Simulation summary

Cs2TeCl6(110) with a Gd3NbO7(100) overlayer by r²SCAN+rVV10 -> work of separation 1.18 J/m², shortest distance across 1.82 Å, interface dipole -1.79 eV
Cu3Sn(001) with a RuAl(100) overlayer by r²SCAN+rVV10 -> work of separation 3.71 J/m², shortest distance across 2.43 Å, contact potential -0.04 eV
Co2B(110) with a TiN(100) overlayer by r²SCAN+rVV10 -> work of separation 2.96 J/m², shortest distance across 1.95 Å, contact potential -2.01 eV
LaBr3(11-20) with a CaF2(110) overlayer, fit 2 by r²SCAN+rVV10 -> work of separation 0.171 J/m², shortest distance across 2.99 Å, interface dipole 0.0765 eV